Computed values

DFT (LDA) run on trigonal hafnium palladium oxide HfPd₂O₆ in P3̄1m finished: unit-cell volume = 96.80 Å³, number of formula units Z = 1
DFT (r2SCAN) run on LaNi3Cu2 in P6/mmm finished: unit-cell volume = 86.70 Å³, number of atoms in the cell = 6, volume per atom = 14.45 Å³
DFT (PBEsol) run on Fe5Pt3 in P4/mmm finished: unit-cell volume = 103.4 Å³, number of formula units Z = 1
DFT (r2SCAN) run on monoclinic Ti-Fe-Zn compound TiFe₄₀Zn₇ in Cm finished: unit-cell volume = 1165 Å³, number of atoms in the cell = 96, volume per atom = 12.14 Å³
HSEsol run on monoclinic ruthenium zinc germanide Ru₃Zn₂Ge in P2/m finished: unit-cell volume (Z = 1) = 78.42 Å³, volume per atom = 13.07 Å³
hybrid DFT (HSE06) run on monoclinic Cu₂MgSiSTe₃ in Cm finished: unit-cell volume (Z = 2) = 407.1 Å³
GFN1-xTB (tight binding) run on AlP3 in R-3m finished: unit-cell volume (hexagonal axes) = 396.3 Å³, number of atoms in the cell = 24
PET-MAD-S 1.6 (machine-learned potential) run on Sn3C2Ge in Cmc21 finished: unit-cell volume = 467.3 Å³, number of formula units Z = 4